DFT results

DFT-r2SCAN predicts that Cs4IrSO3 (Cm, monoclinic) has a cell volume V of 522.7 Å³, a number of atoms in the cell of 18 and a volume per atom of 29.04 Å³.

PET-MAD-S 1.6 (machine-learned potential) gives Rb2BaCd2S4 (C2/m, monoclinic) a cell volume V of 560.6 Å³ and a number of formula units Z of 2.

HSE12s predicts that Ti4BiSb3 (R3, rhombohedral) has a cell volume V (hexagonal axes) of 471.4 Å³, a number of atoms in the cell of 24 and a volume per atom of 19.64 Å³.

DFT-PBE predicts that Na2HgO2 (I4/mmm, tetragonal) has a cell volume V (Z = 2) of 162.4 Å³ and a volume per atom of 16.24 Å³.

SevenNet-0 (machine-learned potential) gives Cu2TeSe (P-6m2, hexagonal) a cell volume V of 74.88 Å³ and a number of formula units Z of 1.

Stillinger-Weber (force field) predicts that Hg3S2Se (Cm, monoclinic) has a cell volume V of 625.8 Å³ and a number of atoms in the cell of 24.

DFT-PBEsol gives Sr2AgPdNi7Au (P-6m2, hexagonal) a cell volume V of 187.8 Å³ and a number of atoms in the cell of 12.

MACE-MPA-0 (machine-learned potential) gives Pd2Pt2Si3Ge (Pm, monoclinic) a cell volume V of 122.9 Å³, a number of formula units Z of 1 and a volume per atom of 15.37 Å³.

DFT-PBEsol predicts that palladium monosilicide (PdSi) (P213, cubic) has a cell volume V of 112.3 Å³ and a number of atoms in the cell of 8.

r²SCAN+U gives Th2S3-type titanium sesquioxide a cell volume V of 184.8 Å³ and a number of atoms in the cell of 20.

DFT (LDA) gives AuAg2Sb3 (Amm2, orthorhombic) a cell volume V (12 atoms) of 261.4 Å³.

DFT-PBEsol predicts that Hg5Se3Te2 (Imm2, orthorhombic) has a cell volume V of 619.9 Å³ and a number of formula units Z of 2.

DFT-r2SCAN predicts that SmPaGe2O8 (I-4m2, tetragonal) has a cell volume V (24 atoms) of 324.2 Å³ and a volume per atom of 13.51 Å³.

DFT-PBEsol gives IrO2 (P42/mnm) a cell volume V (Z = 2) of 63.06 Å³.

DFT-r2SCAN predicts that Mg2Ru (I4/mmm, tetragonal) has a cell volume V of 99.00 Å³ and a number of formula units Z of 2.

DFT-PBEsol gives silver gallium telluride (AgGaTe2) (P-4m2, tetragonal) a cell volume V of 119.3 Å³, a number of formula units Z of 1 and a volume per atom of 29.83 Å³.